DFT results

Task: estimate the r2SCAN+U, scaled to measurement result for CaIn2F8 [C2/m].
Answer: r²SCAN+U emission energy Eem of Mn²⁺ 2.28 eV

Task: estimate the r2SCAN+rVV10 result for CuGaSe2(101) covered by BaO2H2(001).
Answer: ideal work of separation 0.557 J m-2, minimum interfacial distance 1.94 Å and interfacial dipole -1.85 eV

Q: What does r2SCAN meta-GGA give for Cs4AgCd3F12 [I4/mmm]?
A: The magnetic moment per atom is 0.00 μB per atom.

Task: estimate the r2SCAN+rVV10 result for MgHgGeSiAsP3 [P1].
Answer: volume per atom 22.0 Å³ per atom

Task: estimate the r2SCAN+U result for PbMn2F8 [I-42m].
Answer: theoretical energy band gap 1.97 eV

Task: estimate the r2SCAN meta-GGA result for MgIrSn [F-43m].
Answer: ΔEf -0.40 eV atom⁻¹

Task: estimate the HSE06 + spin-orbit coupling result for holes in AgAlTeSe [Cc].
Answer: absolute Seebeck coefficient S(T = 900 K) at doping level N = 1e+18 cm⁻³ 690 uV/K, absolute Seebeck coefficient S(T = 900 K) at doping level N = 1e+19 cm⁻³ 493 uV/K, absolute Seebeck coefficient S(T = 900 K) at doping level N = 1e+20 cm⁻³ 304 uV/K and absolute Seebeck coefficient S(T = 900 K) at doping level N = 1e+21 cm⁻³ 143 uV/K

Task: estimate the r2SCAN with HSE06's shift result for glassy Ta17.4Ti10.5Nb2.1O69.9 (remark: a learned potential made the glass).
Answer: theoretical Tauc bandgap Eg 4.300 eV and n at 633 nm 2.227